| Compound | Space group | Method | Volume [Å^3/atom] |
|---|---|---|---|
| OF$_7$P | No. 31 | r2SCAN+rVV10 | 13.2 |
| PdIrLa$_2$P$_2$ | No. 187 | r2SCAN | 21.0 |